- Hf3Ti2In3 [P63/mcm, No. 193]: r2SCAN E above hull 0.0 meV/atom, cohesion energy 4.70 eV per atom, DOS at EF 0.64 per eV per atom, bare Sommerfeld coefficient 12.00 mJ/(mol K²), density 9.75 g/cm³, formation energy with SOC -0.245 eV per atom
- elemental bismuth (Bi) [Pnma, No. 62]: r²SCAN+rVV10 E above hull 50 meV/atom, cohesion energy 2.50 eV per atom, DOS at EF 0.27 per eV per atom, bare Sommerfeld coefficient 0.64 mJ/(mol K²), density 10.01 g/cm³, formation energy with SOC 0.058 eV per atom [measured: Bi (R-3m): cohesive energy = 49.7 kcal/mol (heat of atomization), Sommerfeld coefficient = 0.008 mJ/(mol K²), density = 9.78 g/cm³ (printed as specific gravity)]
- zirconium monoarsenide (ZrAs) [R3m, No. 160]: r2SCAN E above hull 43 meV/atom, cohesion energy 5.57 eV per atom, DOS at EF 0.24 per eV per atom, bare Sommerfeld coefficient 1.10 mJ/(mol K²), density 6.74 g/cm³
- ScCo4In [P63mc, No. 186]: r2SCAN E above hull 6 meV/atom, cohesion energy 4.41 eV per atom, DOS at EF 0.99 per eV per atom, bare Sommerfeld coefficient 14.04 mJ/(mol K²), density 7.93 g/cm³
- YPd3O6 [Cmmm, No. 65]: r2SCAN E above hull 42 meV/atom, cohesion energy 4.73 eV per atom, DOS at EF 0.17 per eV per atom, bare Sommerfeld coefficient 4.0 mJ/(mol K²), density 6.97 g/cm³
- Y4TiIr5 [P4/mmm, No. 123]: r2SCAN E above hull 90 meV/atom, cohesion energy 6.52 eV per atom, DOS at EF 0.36 per eV per atom, bare Sommerfeld coefficient 8.5 mJ/(mol K²), density 12.03 g/cm³, formation energy with SOC -0.823 eV per atom
- Ca2PuI6 [C2/m, No. 12]: r²SCAN+rVV10 E above hull 22 meV/atom, cohesion energy 3.55 eV per atom, DOS at EF 0.08 per eV per atom, bare Sommerfeld coefficient 1.71 mJ/(mol K²), density 4.88 g/cm³, formation energy with SOC -1.628 eV per atom
- SrNi3 [Cmcm]: r2SCAN E above hull 65 meV/atom, cohesion energy 3.90 eV per atom, DOS at EF 0.83 per eV per atom, bare Sommerfeld coefficient 7.80 mJ/(mol K²), density 6.07 g/cm³
- HfCoAl2 [Cmcm, No. 63]: r2SCAN E above hull 20 meV/atom, cohesion energy 5.08 eV per atom, DOS at EF 0.45 per eV per atom, bare Sommerfeld coefficient 4.24 mJ/(mol K²), density 7.93 g/cm³, formation energy with SOC -0.516 eV per atom
- CsAcAu2Sb2 [P-3m1, No. 164]: r²SCAN+rVV10 E above hull 0.0 meV/atom, cohesion energy 3.84 eV per atom, DOS at EF 0.12 per eV per atom, bare Sommerfeld coefficient 1.74 mJ/(mol K²), density 8.51 g/cm³, formation energy with SOC -0.865 eV per atom
- K4TlCe3Se8 [R-3m, No. 166]: r²SCAN+rVV10 E above hull 28 meV/atom, cohesion energy 4.24 eV per atom, DOS at EF 1.01 per eV per atom, bare Sommerfeld coefficient 38.2 mJ/(mol K²), density 4.80 g/cm³, formation energy with SOC -1.689 eV per atom
- TiCoIn [Cmcm, No. 63]: r2SCAN E above hull 140 meV/atom, cohesion energy 4.11 eV per atom, DOS at EF 0.38 per eV per atom, bare Sommerfeld coefficient 2.64 mJ/(mol K²), density 7.26 g/cm³
- La3Au8Al3 [C2/m, No. 12]: r2SCAN E above hull 21 meV/atom, cohesion energy 4.36 eV per atom, DOS at EF 0.48 per eV per atom, bare Sommerfeld coefficient 15.8 mJ/(mol K²), density 11.6 g/cm³, formation energy with SOC -0.813 eV per atom
- LaMgRhIn3 [Pmma, No. 51]: r2SCAN E above hull 0.0 meV/atom, cohesion energy 3.69 eV per atom, DOS at EF 0.41 per eV per atom, bare Sommerfeld coefficient 5.82 mJ/(mol K²), density 7.40 g/cm³
- Ba2Pd3As2 [P21/c, No. 14]: r²SCAN+rVV10 E above hull 60 meV/atom, cohesion energy 4.32 eV per atom, DOS at EF 0.15 per eV per atom, bare Sommerfeld coefficient 2.38 mJ/(mol K²), density 7.05 g/cm³
- LiPbRu2O8 [C2/m, No. 12]: r2SCAN E above hull 99 meV/atom, cohesion energy 4.39 eV per atom, DOS at EF 0.21 per eV per atom, bare Sommerfeld coefficient 6.0 mJ/(mol K²), density 4.99 g/cm³, formation energy with SOC -1.054 eV per atom
- ScHf5C6 [C2/m]: r2SCAN E above hull 21 meV/atom, cohesion energy 7.78 eV per atom, DOS at EF 0.23 per eV per atom, bare Sommerfeld coefficient 6.5 mJ/(mol K²), density 11.17 g/cm³, formation energy with SOC -0.984 eV per atom
- LaMg6Ga2 [P4/mmm]: r2SCAN E above hull 4 meV/atom, cohesion energy 2.49 eV per atom, DOS at EF 0.35 per eV per atom, bare Sommerfeld coefficient 7.47 mJ/(mol K²), density 3.44 g/cm³
- Ti4NiZn5 [P4/mmm]: r2SCAN E above hull 64 meV/atom, cohesion energy 3.32 eV per atom, DOS at EF 0.54 per eV per atom, bare Sommerfeld coefficient 12.7 mJ/(mol K²), density 6.56 g/cm³
- MnV2S6 [C2/m, No. 12]: r²SCAN+rVV10 E above hull 22 meV/atom, cohesion energy 4.49 eV per atom, DOS at EF 0.15 per eV per atom, bare Sommerfeld coefficient 3.15 mJ/(mol K²), density 3.53 g/cm³
- MnPd5Sn [P4/mmm, No. 123]: r2SCAN E above hull 78 meV/atom, cohesion energy 4.26 eV per atom, DOS at EF 0.41 per eV per atom, bare Sommerfeld coefficient 6.79 mJ/(mol K²), density 10.06 g/cm³, formation energy with SOC -0.398 eV per atom
- Y5Ni2In4 [Pbam, No. 55]: r2SCAN E above hull 3 meV/atom, cohesion energy 4.20 eV per atom, DOS at EF 0.61 per eV per atom, bare Sommerfeld coefficient 15.7 mJ/(mol K²), density 6.60 g/cm³
- V14MoIr [P4/mmm, No. 123]: r2SCAN E above hull 11 meV/atom, cohesion energy 5.06 eV per atom, DOS at EF 1.26 per eV per atom, bare Sommerfeld coefficient 47.5 mJ/(mol K²), density 7.77 g/cm³, formation energy with SOC -0.173 eV per atom
- YZr2Pt9 [P4/mmm]: r2SCAN E above hull 0.0 meV/atom, cohesion energy 6.67 eV per atom, DOS at EF 0.29 per eV per atom, bare Sommerfeld coefficient 8.3 mJ/(mol K²), density 16.94 g/cm³, formation energy with SOC -1.077 eV per atom
- Pt5As2 [C2/c, No. 15]: r2SCAN E above hull 0.0 meV/atom, cohesion energy 5.15 eV per atom, DOS at EF 0.45 per eV per atom, bare Sommerfeld coefficient 7.49 mJ/(mol K²), density 16.15 g/cm³, formation energy with SOC -0.233 eV per atom
- NiPtF2 [R-3m, No. 166]: r²SCAN+U+rVV10 E above hull 539 meV/atom, DOS at EF 0.33 per eV per atom, bare Sommerfeld coefficient 3.16 mJ/(mol K²), density 8.47 g/cm³, formation energy with SOC -1.187 eV per atom
- Ca2Co2AlC [Immm, No. 71]: r2SCAN E above hull 97 meV/atom, cohesion energy 4.30 eV per atom, DOS at EF 0.49 per eV per atom, bare Sommerfeld coefficient 6.96 mJ/(mol K²), density 3.64 g/cm³
- Sr6Rh2Pd [P-31m, No. 162]: r2SCAN E above hull 56 meV/atom, cohesion energy 3.10 eV per atom, DOS at EF 0.45 per eV per atom, bare Sommerfeld coefficient 9.54 mJ/(mol K²), density 4.21 g/cm³
- BaLa14Y [Amm2]: r2SCAN E above hull 38 meV/atom, cohesion energy 3.79 eV per atom, DOS at EF 1.01 per eV per atom, bare Sommerfeld coefficient 38.1 mJ/(mol K²), density 5.77 g/cm³
- Y11Ru4In9 [Cmmm]: r2SCAN E above hull 7 meV/atom, cohesion energy 4.41 eV per atom, DOS at EF 0.47 per eV per atom, bare Sommerfeld coefficient 26.4 mJ/(mol K²), density 6.93 g/cm³
- Ba2CmIrO6 [Fm-3m, No. 225]: r2SCAN E above hull 0.0 meV/atom, cohesion energy 5.73 eV per atom, DOS at EF 0.32 per eV per atom, bare Sommerfeld coefficient 0.91 ×10⁻⁴ k_B/K per atom, density 8.90 g/cm³, net magnetisation 5 μB per formula unit
- Ti2TcRu [Fm-3m, No. 225]: r2SCAN E above hull 0.0 meV/atom, cohesion energy 6.18 eV per atom, DOS at EF 0.66 per eV per atom, bare Sommerfeld coefficient 6.28 mJ/(mol K²), density 8.40 g/cm³